When orthorhombic TiNbO4 in P21212 is calculated with r2SCAN meta-GGA, the average volume per atom is 11.0 Å³/atom. When monoclinic WSb2S in C2/m is calculated with r2SCAN meta-GGA, the average volume per atom is 24.3 Å³/atom. We ran r2SCAN meta-GGA on tetragonal CaThN2 in I41/amd and found that its average volume per atom is 16.7 Å³/atom. We ran DFT-LDA on cubic RhSi2 in Fm-3m and found that its average volume per atom is 14.7 Å³/atom.